First-principles data

Task: estimate the r²SCAN result for HgB4O7 [Pmn21].
Answer: E_above_hull 34 meV atom⁻¹, atomization energy per atom 5.95 eV/atom, crystallographic density Dx 6.01 g/cm^3 and formation enthalpy with spin-orbit coupling -2.182 eV/atom

Q: What does r²SCAN give for NdGeBO5 [P21/c] (remark: 4f levels left out)?
A: The E_above_hull is 2 meV atom⁻¹ and the crystallographic density Dx is 5.37 g/cm^3.

Task: estimate the r2SCAN+rVV10 result for CsGeI2Br [Cm].
Answer: E_above_hull 4 meV atom⁻¹, atomization energy per atom 2.88 eV/atom, crystallographic density Dx 4.52 g/cm^3 and formation enthalpy with spin-orbit coupling -1.021 eV/atom

Task: estimate the r2SCAN+U result for Fe4(PO4)3 [C2/c].
Answer: E_above_hull 19 meV atom⁻¹ and crystallographic density Dx 3.74 g/cm^3

Q: What does r2SCAN+U give for Ca3Mn2O7 [Cmcm]?
A: The E_above_hull is 10 meV atom⁻¹ and the crystallographic density Dx is 4.28 g/cm^3.

Task: estimate the r²SCAN result for Rb2HfSi2O7 [P21/m].
Answer: E_above_hull 0.0 meV atom⁻¹, atomization energy per atom 6.15 eV/atom, crystallographic density Dx 4.92 g/cm^3 and formation enthalpy with spin-orbit coupling -3.062 eV/atom

Q: What does r2SCAN+rVV10 give for ordered Na1.5Li0.5Te [P-4m2]?
A: The E_above_hull is 40 meV atom⁻¹, the atomization energy per atom is 2.77 eV/atom, the crystallographic density Dx is 3.10 g/cm^3 and the formation enthalpy with spin-orbit coupling is -1.089 eV/atom.

Q: What does r2SCAN+U give for Gd2FeSbO7 [Imma]?
A: The E_above_hull is 0.0 meV atom⁻¹, the crystallographic density Dx is 7.30 g/cm^3 and the formation enthalpy with spin-orbit coupling is -2.744 eV/atom.

Q: What does r2SCAN+U give for ZnNiScO4 [C2/c]?
A: The E_above_hull is 55 meV atom⁻¹ and the crystallographic density Dx is 5.09 g/cm^3.

Task: estimate the r²SCAN result for LiTb2CuO2Se2 [P-4m2] (remark: 4f levels left out).
Answer: E_above_hull 4 meV atom⁻¹ and crystallographic density Dx 7.23 g/cm^3

Q: What does r2SCAN+rVV10 give for C3H9N3O3 [P-1]?
A: The E_above_hull is 317 meV atom⁻¹, the atomization energy per atom is 4.08 eV/atom and the crystallographic density Dx is 1.38 g/cm^3.

When BaO (Fm-3m) is measured, the cohesive energy is 233.3 kcal/mol, or 5.058 eV per atom. When BaO (rock salt, Fm-3m) is measured, the density is 6.001 g/cm³ (296 K, X-ray density).
Q: What does r²SCAN give for NiAs-type BaO?
A: The E_above_hull is 15 meV atom⁻¹, the atomization energy per atom is 5.18 eV/atom and the crystallographic density Dx is 6.20 g/cm^3.

Task: estimate the r2SCAN+U+rVV10 result for Tl6MnI8 [P-31m].
Answer: E_above_hull 52 meV atom⁻¹, crystallographic density Dx 6.42 g/cm^3 and formation enthalpy with spin-orbit coupling -0.632 eV/atom

Task: estimate the r2SCAN+U result for K2NiCl3F [Immm].
Answer: E_above_hull 25 meV atom⁻¹ and crystallographic density Dx 2.78 g/cm^3

Task: estimate the r2SCAN+U result for MgMn4O8 [R-3m].
Answer: E_above_hull 51 meV atom⁻¹ and crystallographic density Dx 4.15 g/cm^3

Q: What does r2SCAN+U give for Na2CoSi4O10 [P-1]?
A: The E_above_hull is 0.0 meV atom⁻¹ and the crystallographic density Dx is 2.89 g/cm^3.

Task: estimate the r2SCAN+rVV10 result for Tl4Bi3InS8 [R-3m].
Answer: E_above_hull 12 meV atom⁻¹, atomization energy per atom 3.31 eV/atom, crystallographic density Dx 7.23 g/cm^3 and formation enthalpy with spin-orbit coupling -0.444 eV/atom

Task: estimate the r2SCAN+rVV10 result for Rb2TcBr5Cl [I4mm].
Answer: E_above_hull 3 meV atom⁻¹, atomization energy per atom 3.28 eV/atom and crystallographic density Dx 4.24 g/cm^3

Task: estimate the r²SCAN result for MgSc2Se4 [I-42d].
Answer: E_above_hull 72 meV atom⁻¹, atomization energy per atom 4.60 eV/atom and crystallographic density Dx 4.30 g/cm^3

Q: What does r2SCAN+U give for Na6TiCl8 [R-3m]?
A: The E_above_hull is 0.0 meV atom⁻¹ and the crystallographic density Dx is 2.23 g/cm^3.

Q: What does r2SCAN+rVV10 give for CuC3N2H4Cl3 [P-1]?
A: The E_above_hull is 180 meV atom⁻¹, the atomization energy per atom is 4.19 eV/atom and the crystallographic density Dx is 2.41 g/cm^3.

Task: estimate the r2SCAN+U result for K2Ce2CoO6 [C2/m].
Answer: E_above_hull 113 meV atom⁻¹ and crystallographic density Dx 4.46 g/cm^3

Task: estimate the r²SCAN result for LaAlTeO6 [P-31c].
Answer: E_above_hull 0.0 meV atom⁻¹, atomization energy per atom 5.57 eV/atom, crystallographic density Dx 5.54 g/cm^3 and formation enthalpy with spin-orbit coupling -2.579 eV/atom

Task: estimate the r2SCAN+rVV10 result for BaCeAgSe2S [Cmcm].
Answer: E_above_hull 0.0 meV atom⁻¹, atomization energy per atom 4.90 eV/atom and crystallographic density Dx 5.90 g/cm^3